First-principles data

## tetragonal lanthanum platinum gold silicide (LaPtAuSi₂) [P4/nmm]
DFT (PBEsol) results
unit-cell volume (10 atoms): 184.8 Å³

## tetragonal radium telluride (RaTe₃) [P4₂/ncm]
r2SCAN+rVV10 results
unit cell volume (Z = 4): 605.8 Å³

## tetragonal barium tantalum tin oxide (Ba₂TaSnO₆) [P4/mmm]
r2SCAN meta-GGA results
cell volume V: 145.2 Å³
number of formula units Z: 1

## orthorhombic indium gallium arsenide (In₂Ga₃As₅) [Imm2]
r2SCAN meta-GGA results
unit cell volume: 498.8 Å³
number of atoms in the cell: 20
volume per atom: 24.94 Å³

## tetragonal strontium tin zirconium oxide (Sr₂SnZrO₆) [P4/mmm]
DFT-LDA results
cell volume V (Z = 1): 135.0 Å³
volume per atom: 13.50 Å³

## orthorhombic F5 O1 Tc1 Tl2 [Fmm2]
r2SCAN+rVV10 results
unit cell volume (Z = 4): 608.0 Å³

## cubic thorium boride (ThB₆) [Pm3̄m]
DFT (PBEsol) results
conventional cell volume (Z = 1): 68.18 Å³

## tetragonal As4 Be1 Ga2 Ge1 [I4̄2m]
r2SCAN meta-GGA results
unit cell volume: 340.0 Å³
number of atoms in the cell: 16

## cubic calcium vanadium oxide (CaV₂O₄) [Fd3̄m]
MS1 results
unit cell volume: 683.6 Å³
number of atoms in the cell: 56
volume per atom: 12.21 Å³

## GeSi2N4 [Cc]
r2SCAN meta-GGA results
unit cell volume: 619.4 Å³
number of formula units Z: 8
volume per atom: 11.06 Å³

## tetragonal intermetallic Sc₆InAgZn₄ [I4/mmm]
DFT (PBEsol) results
unit cell volume: 452.3 Å³
number of atoms in the cell: 24
volume per atom: 18.84 Å³

## rhombohedral lithium thallium bismuth oxide (LiTlBi₂O₆) [R3]
r2SCAN meta-GGA results
cell volume (hexagonal axes, 30 atoms): 417.3 Å³
volume per atom: 13.91 Å³

## orthorhombic Ge1 O4 Si1 [C222₁]
rigid-ion Morse (force field) results
volume of the unit cell: 887.5 Å³
number of formula units Z: 8

## ReSi [P213]
r2SCAN meta-GGA results
unit cell volume (8 atoms): 108.4 Å³

## orthorhombic intermetallic BaSrAl₈ [Cmmm]
DFT-LDA results
cell volume: 434.1 Å³
number of atoms in the cell: 20

## monoclinic palladium sodium silver oxide (Pd₃NaAg₂O₆) [P2/m]
DFT-LDA results
cell volume V (Z = 1): 154.5 Å³
volume per atom: 12.88 Å³

## monoclinic Cu16 Hg7 Re1 S8 Si8 Te24 [Cm]
r2SCAN meta-GGA results
unit cell volume (Z = 2): 3260 Å³

## orthorhombic actinium cobalt chloride (Ac₄CoCl₅) [Immm]
r2SCAN+rVV10 results
unit cell volume: 607.8 Å³
number of atoms in the cell: 20

## cubic copper nickel rhodium sulfide (CuNiRh₄S₈) [F4̄3m]
PET-OMat-S (machine-learned potential) results
volume of the unit cell (Z = 4): 938.6 Å³

## orthorhombic Al2 O5 Si1 [Pmmn]
HSE06 hybrid DFT results
volume of the unit cell: 148.2 Å³
number of formula units Z: 2

## rhombohedral copper indium chromium selenide (CuInCr₂Se₆) [R3]
SevenNet-0 (machine-learned potential) results
remark: doubtful: it relaxed to a cell whose proportions differ from the given one's by over 8%
volume of the unit cell (hexagonal axes): 663.5 Å³
number of formula units Z: 3

## tetragonal intermetallic Sc₂GaAl₂ [P4/mbm]
r2SCAN meta-GGA results
cell volume (Z = 2): 191.3 Å³
volume per atom: 19.13 Å³

## La2Co4B2SiGe [Amm2]
DFT (PBEsol) results
unit cell volume: 291.4 Å³
number of formula units Z: 2

## orthorhombic Al1 Bi3 Ga3 P1 [Pmm2]
vdW-DF3-opt1 results
volume of the unit cell: 229.4 Å³
number of formula units Z: 1